DFT results

orthorhombic V₂O₂(AsO₄) (P2₁2₁2₁, No. 19) by r2SCAN+U → mean Bader charge (V) 2.10 e, mean Bader charge (As) 2.86 e, mean Bader charge (O) -1.18 e
cubic Mg₄TeSe₃ (Pm3̄m, No. 221), -2% biaxial strain in the (111) plane by r²SCAN → energy relative to the unstrained cell 7.646 meV/atom, mean in-plane stress, positive in tension -2.867 GPa
tetragonal Zn₂GeSiP₄ (I4̄, No. 82) by r²SCAN → refractive indices for light polarised (across c) 3.156, refractive indices for light polarised (along c) 3.188
Ga3AlO6 (P-1), Al vacancy by r2SCAN with HSE06 band edges → zero phonon line (electron capture at charge -2) 1.97 eV, relaxation energy (electron capture at charge -2) 1.13 eV, mean phonon energy (electron capture at charge -2) 59 meV, lower bound on the Huang Rhys factor (electron capture at charge -2) 19.1, classical barrier to nonradiative capture (electron capture at charge -2) 0.16 eV, emission peak if radiative (electron capture at charge -2) 0.84 eV
rhombohedral CaMn(CO₃)₂ (R3̄, No. 148), at 300 K by r2SCAN+U → lattice thermal conductivity (a) 4.8 W/(m K), lattice thermal conductivity (b) 4.8 W/(m K), lattice thermal conductivity (c) 4.3 W/(m K)
hexagonal Sc₃GaO (P6₃/mmc, No. 194) by HSE → density of states within about 0.4 eV of the Fermi level 0.665 states/eV per atom
(001)-oriented tetragonal Hg₂SiS₄ surface (I4̄2m, No. 121) by r2SCAN+rVV10 (remark: about 0.4 eV less on a face of like energy; the crystal distorts in a learned potential) → surface semilocal ionisation energy 6.34 eV, surface semilocal electron affinity 4.87 eV
NiRh2Pt5 (Fmmm) by r²SCAN → nearest neighbours (Ni–Pt) 2.73 Å, nearest neighbours (Pt–Pt) 2.73 Å, nearest neighbours (Rh–Rh) 2.73 Å
tetragonal Zr₂InAl (P4/mmm, No. 123) by GGA-PBEsol → lowest optical phonon at the zone centre (negative if imaginary) 102.6 cm⁻¹
monoclinic Ag₅Hg₄P₈Cl₅ (C2/m, No. 12) by r²SCAN → energy above hull 0.0 meV/atom, cohesive energy 2.64 eV/atom, density 6.00 g/cm³, formation energy with spin-orbit coupling -0.380 eV/atom
orthorhombic HfB (hafnium monoboride) (Cmcm, No. 63) by r²SCAN → unscreened plasma energy of free electrons 5.13 eV, least unscreened plasma energy over polarisations 3.60 eV, lowest plasmon 20.77 eV, sunlight absorbed by an opaque piece 50 %, daylight through a 10 nm film 33 %, width of hyperbolic range 0.55 eV
monoclinic Cu₂PdSe₃ (C2/m, No. 12) by r²SCAN → interband ε2 (0.5 eV) 52, interband ε2 (0.75 eV) 42, interband ε2 (1 eV) 28, interband ε2 (1.25 eV) 19, interband ε2 (1.5 eV) 17, interband ε2 (2 eV) 9.4
monoclinic NaPtI₄ (C2/m, No. 12) by HSE → theoretical band gap 0.65 eV
tetragonal K₈SrTe₆ (I4̄2m, No. 121) by r2SCAN+rVV10 → quadrupole coupling size (Sr) 42.3 MHz, highest NQR line (Sr) 7.04 MHz
amorphous Hf55Ta34Y11 oxide by r2SCAN+rVV10 (remark: a learned potential made the glass) → harmonic heat capacity (100 K) 0.121 J/(g K), harmonic heat capacity (150 K) 0.180 J/(g K), harmonic heat capacity (200 K) 0.226 J/(g K), harmonic heat capacity (250 K) 0.261 J/(g K), harmonic heat capacity (300 K) 0.287 J/(g K), harmonic heat capacity (400 K) 0.320 J/(g K)
In4Te2SeS (R3m) by rVV10 → bulk modulus 28 GPa